DFT results

crystal  space group  method  result
La-Pd-Pt compound LaPd2Pt3  P6/mmm, #191  r²SCAN  interband contribution to ε_2 at 3 eV 13; interband contribution to ε_2 at 5 eV 8.0
Pt2AgGe4 (platinum silver germanide)  C2/m, #12  r²SCAN  interband contribution to ε_2 at 0.5 eV 66; interband contribution to ε_2 at 0.75 eV 52; interband contribution to ε_2 at 1 eV 44; interband contribution to ε_2 at 1.25 eV 39; interband contribution to ε_2 at 1.5 eV 25; interband contribution to ε_2 at 2 eV 16
Ba3Pt2Sb4 (barium platinum antimonide)  C2/m, #12  r²SCAN+rVV10  interband contribution to ε_2 at 3 eV 13; interband contribution to ε_2 at 5 eV 6.8
Pd-Cu-Zn compound Pd7Cu4Zn  P-3m1, #164  r²SCAN  interband contribution to ε_2 at 3 eV 10; interband contribution to ε_2 at 5 eV 6.3
BaScB12 (barium scandium boride)  Fm-3m, #225  r²SCAN  interband contribution to ε_2 at 0.5 eV 6.1; interband contribution to ε_2 at 0.75 eV 17; interband contribution to ε_2 at 1 eV 3.5; interband contribution to ε_2 at 1.25 eV 1.5; interband contribution to ε_2 at 1.5 eV 1.6; interband contribution to ε_2 at 2 eV 6.7
La-Ir-Al compound LaIr2Al9  I4_1/amd, #141  r²SCAN  interband contribution to ε_2 at 3 eV 18; interband contribution to ε_2 at 5 eV 11
La2YbH8 (lanthanum ytterbium hydride)  Immm, #71  r²SCAN  interband contribution to ε_2 at 3 eV 4.2; interband contribution to ε_2 at 5 eV 6.2
Mg-Rh-Zn compound MgRh4Zn8  I4/mmm, #139  r²SCAN  interband contribution to ε_2 at 3 eV 7.7; interband contribution to ε_2 at 5 eV 8.6
h-ZrRuAs  -  r²SCAN  interband contribution to ε_2 at 3 eV 19; interband contribution to ε_2 at 5 eV 8.8
La4YSe5  I4/m  r²SCAN+rVV10  interband contribution to ε_2 at 3 eV 1.6; interband contribution to ε_2 at 5 eV 7.0
TaCoB4 (tantalum cobalt boride)  P6/mmm, #191  r²SCAN  interband contribution to ε_2 at 0.5 eV 57; interband contribution to ε_2 at 0.75 eV 50; interband contribution to ε_2 at 1 eV 43; interband contribution to ε_2 at 1.25 eV 34; interband contribution to ε_2 at 1.5 eV 28; interband contribution to ε_2 at 2 eV 21
Ca3Zn4Ge4  Immm  r²SCAN  interband contribution to ε_2 at 0.5 eV 17; interband contribution to ε_2 at 0.75 eV 17; interband contribution to ε_2 at 1 eV 15; interband contribution to ε_2 at 1.25 eV 14; interband contribution to ε_2 at 1.5 eV 16; interband contribution to ε_2 at 2 eV 26